Simulation summary

Formula & Symmetry & Theory & Theoretical onset above band gap [eV] & Onset of direct absorption at 10 per μm [eV] & Direct absorption at 589 nm [per μm] & Efficiency of an ideal solar cell 0.5 μm thick by direct absorption [%] \\
\hline
WMo2Te2Se4 & P3m1 & r2SCAN shifted to the HSE06 gap + SOC & 0.71 & 1.74 & 19 & 9.9 \\
BiRbO3 & R-3, rhombohedral & r2SCAN shifted to the HSE06 gap & 0.35 & 3.24 & 0.00 & 6.3 \\
ordered TlI0.8Br0.2 & Immm, orthorhombic & r2SCAN shifted to the HSE06 gap + SOC & 0.02 & 2.94 & 0.00 & 16.8 \\
Bi2OSe2 & P4/nmm, tetragonal & r2SCAN+rVV10 shifted to the HSE06 gap & 0.01 & 1.45 & 61 & 32.6 \\
PdP2O7 & P21/c, monoclinic & r2SCAN shifted to the HSE06 gap & 0.28 & 3.19 & 0.00 & 5.5 \\
PuTh2N5 & C2/c, monoclinic & r2SCAN shifted to the HSE06 gap & 0.18 & 1.87 & 17 & 28.6 \\
bismuth selenide & P21/m, monoclinic & r2SCAN shifted to the HSE06 gap + SOC & 0.13 & 1.33 & 39 & 22.2 \\
GdLiSe2 & R-3m, rhombohedral & r2SCAN shifted to the HSE06 gap & 0.66 & 3.33 & 0.00 & 4.5 \\
AgPbC2O6 & C2/c, monoclinic & r2SCAN shifted to the HSE06 gap & 0.15 & 1.49 & 29 & 28.2 \\
TaTl2Cl4F2 & C2/m, monoclinic & r2SCAN+rVV10 shifted to the HSE06 gap & 0.13 & 2.42 & 0.00 & 11.2 \\
CoAuS2 & P63/mmc & r2SCAN shifted to the HSE06 gap & 1.09 & 2.49 & 0.00 & 6.9 \\
Li8Sb2S & Immm & r2SCAN shifted to the HSE06 gap & 0.77 & 3.07 & 2.5 & 15.3 \\